Task: estimate the r2SCAN, against HSE06's band edges result for P on S's site in Sr3SnS4 [I-43m].
Answer: E$_C$ − E$_D$ 2.25 eV, dopant acceptor ionization energy E$_A$ − E$_V$ 0.65 eV and deepest defect level measured from the nearest band edge 0.65 eV

Q: What does r2SCAN+rVV10, against HSE06's band edges give for interstitial H in Cu2SiSe3 [Cc]?
A: The E$_C$ − E$_D$ is 1.05 eV, the acceptor level above the VBM is 0.40 eV and the deepest defect level measured from the nearest band edge is 0.40 eV.

Q: What does r2SCAN, against HSE06's band edges give for a Ge dopant on a Ta site (GeTa) in calciotantite (CaTa$_4$O$_{11}$)?
A: The E$_C$ − E$_D$ is 3.83 eV, the acceptor level above the VBM is 1.28 eV and the deepest defect level measured from the nearest band edge is 1.28 eV.

Q: What does r2SCAN, against HSE06's band edges give for a Cr dopant on a Ge site (CrGe) in α-Ga$_4$GeO$_8$ [C2/m]?
A: The E$_C$ − E$_D$ is 2.87 eV, the acceptor level above the VBM is 2.76 eV and the deepest defect level measured from the nearest band edge is 1.49 eV.